Calculated properties

## Al20V2La (Fd-3m)
LAK results
conventional cell volume (Z = 8): 3060 Å³

## AlMg7 (P-6m2)
vdW-DF-cx results
unit cell volume: 176.2 Å³
number of formula units Z: 1

## caesium hexafluorohafnate (P-3m1)
r²SCAN+D4 results
unit cell volume (Z = 1): 174.0 Å³
volume per atom: 19.33 Å³

## Al2Zn12LiCs (P-3m1)
r²SCAN+rVV10 results
conventional cell volume (16 atoms): 278.9 Å³

## NbAlC (P4/nmm)
PBEsol results
unit cell volume (6 atoms): 78.47 Å³
volume per atom: 13.08 Å³

## Al2FeY (Cmcm)
PBEsol results
volume of the conventional unit cell (Z = 4): 278.4 Å³
volume per atom: 17.40 Å³

## tungstic oxide (Cmcm)
r2SCAN results
volume of the unit cell: 224.8 Å³
number of formula units Z: 4
volume per atom: 14.05 Å³

## RuMnYGe2 (I-4m2)
r2SCAN results
volume of the unit cell (10 atoms): 173.9 Å³

## Ti6C2N (P4_2/mnm)
r2SCAN results
conventional cell volume: 230.9 Å³
number of formula units Z: 2

## FePt2Ni (C2/m)
HSE12s results
remark: doubtful: the cell isn't fully relaxed
conventional cell volume: 115.1 Å³
number of atoms in the cell: 8

## ordered Hf0.4Zr0.6N (I4/mmm)
PET-MAD-S 1.6 (machine-learned potential) results
unit cell volume (20 atoms): 239.0 Å³

## zinc-blende ZnS (F-43m)
vdW-DF2 results
unit cell volume: 173.3 Å³
number of atoms in the cell: 8

## SnNiAg2 (Pm)
SevenNet-0 (machine-learned potential) results
unit-cell volume: 140.2 Å³
number of atoms in the cell: 8
volume per atom: 17.52 Å³

## LiF (Fm-3m)
PBEsol results
conventional cell volume: 64.30 Å³
number of atoms in the cell: 8
volume per atom: 8.037 Å³

## AgTa2F12 (P-1)
rVV10 results
cell volume V: 219.8 Å³
number of atoms in the cell: 15

## ordered ZnSe0.5Te0.5 (P-4m2)
PBEsol results
conventional cell volume: 100.2 Å³
number of atoms in the cell: 4
volume per atom: 25.05 Å³

## Al5InAs4P2 (P3m1)
PET-OMAD-S (machine-learned potential) results
volume of the conventional unit cell (12 atoms): 274.5 Å³

## Hf3Se2S4 (C2/m)
r2SCAN results
volume of the unit cell (Z = 2): 444.4 Å³

## Cu2ZnSiS4 (Pc)
r²SCAN+D3(BJ) results
conventional cell volume: 282.1 Å³
number of formula units Z: 2

## ScCu2YTe4 (P2/m)
r²SCAN+rVV10 results
volume of the conventional unit cell (Z = 1): 214.3 Å³

## AuAg2S2 (I4/mmm)
MS0 results
conventional cell volume: 211.2 Å³
number of formula units Z: 2
volume per atom: 21.12 Å³

## KZn2BO3F2 (R32)
SevenNet-l3i5 (machine-learned potential) results
unit cell volume (hexagonal axes): 465.2 Å³
number of atoms in the cell: 27

## In2Zn5Se8 (I-4m2)
HSE06 results
unit cell volume (30 atoms): 755.9 Å³

## PtVTe4 (P2/m)
LDA results
unit-cell volume (Z = 1): 149.0 Å³
volume per atom: 24.84 Å³